Q: What does r2SCAN+rVV10 give for Co1 Sn2 (space group I4/mcm)?
A: The unit cell volume is 213.5 Å³ and the number of formula units Z is 4.

Q: What does DFT-PBEsol give for N2 O1 Si2 (space group Cmc21)?
A: The cell volume V (20 atoms) is 240.0 Å³.

Task: estimate the DFT-PBEsol result for N3 O1 Y8 (space group C222).
Answer: unit cell volume 476.7 Å³, number of formula units Z 2 and volume per atom 19.86 Å³

Task: estimate the PBEsol+D3 result for Hg2 Se1 Te2 Zn1 (space group I-4m2).
Answer: volume of the unit cell 353.1 Å³ and number of formula units Z 2

Q: What does DFT-r2SCAN give for Os2TiAl (space group Fm-3m)?
A: The unit cell volume is 225.3 Å³ and the number of atoms in the cell is 16.

Q: What does DFT-PBEsol give for C4 Ga3 O4 Sc1 Y4 (space group Pm)?
A: The conventional cell volume (Z = 1) is 220.6 Å³ and the volume per atom is 13.79 Å³.

Task: estimate the PET-OMat-S (machine-learned potential) result for Ag1 Co2 Hf1 (space group P4/mmm).
Answer: cell volume (4 atoms) 57.43 Å³

Task: estimate the DFT-r2SCAN result for Hf2 In1 (space group P63/mmc).
Answer: volume of the conventional unit cell 129.4 Å³ and number of formula units Z 2

Q: What does r2SCAN+U give for Mg8 Mo15 O32 Ti1 (space group C2/m)?
A: The conventional cell volume (112 atoms) is 1348 Å³ and the volume per atom is 12.04 Å³.

Task: estimate the MACE-MPA-0 (machine-learned potential) result for Ge1 Ni4 Si1 (space group P-6).
Answer: cell volume V (18 atoms) 206.7 Å³

Task: estimate the DFT-r2SCAN result for Ba2 Ga1 La1 O5 (space group Ama2).
Answer: cell volume 1172 Å³ and number of formula units Z 8

Q: What does HSEsol give for Au1 Ni3 (space group P63/mmc) (remark: doubtful)?
A: The unit-cell volume is 102.5 Å³ and the number of atoms in the cell is 8.

Task: estimate the DFT-r2SCAN result for Co2 Ge2 Np1 (space group I4/mmm) (remark: doubtful: the cell isn't fully relaxed).
Answer: unit-cell volume 157.9 Å³ and number of atoms in the cell 10

Task: estimate the r2SCAN+rVV10 result for Mg1 Te5 Zn4 (space group I-4).
Answer: unit cell volume 582.6 Å³ and number of formula units Z 2

Task: estimate the PBE+U result for BaSnZrTiO6 (space group F-43m).
Answer: cell volume V 552.9 Å³ and number of atoms in the cell 40

Task: estimate the PET-MAD-S 1.6 (machine-learned potential) result for PdPb4 (space group Ccce).
Answer: unit cell volume (20 atoms) 559.9 Å³ and volume per atom 28.00 Å³

Q: What does optB88-vdW give for Nb1 V2 (space group Fd-3m)?
A: The volume of the unit cell (24 atoms) is 366.1 Å³ and the volume per atom is 15.25 Å³.

Q: What does r2SCAN+D3(BJ) give for In1 Rh1 Zr4 (space group P4/mmm)?
A: The unit cell volume (6 atoms) is 124.7 Å³ and the volume per atom is 20.78 Å³.

Task: estimate the r2SCAN+rVV10 result for Cs1 O6 Sc1 Sn2 (space group P2/m).
Answer: conventional cell volume 333.6 Å³ and number of formula units Z 2

Task: estimate the r2SCAN+U result for Al2 Ni2 O5 (space group P-3).
Answer: cell volume (Z = 3) 240.8 Å³

Task: estimate the rev-vdW-DF2 result for B1 S1 (space group Fmm2).
Answer: conventional cell volume (Z = 8) 220.0 Å³

Task: estimate the DFT-r2SCAN result for C5 Nb5 Zr1 (space group C2/m).
Answer: unit cell volume 273.7 Å³ and number of formula units Z 2

Task: estimate the MACE-MPA-0 (machine-learned potential) result for Co7 Ge3 Si3 Ti4 (space group R3m).
Answer: cell volume V (hexagonal axes, 51 atoms) 647.6 Å³

Task: estimate the r2SCAN+SOC result for Ag1 Ga1 Hg2 (space group R3m).
Answer: unit cell volume (hexagonal axes) 245.1 Å³ and number of atoms in the cell 12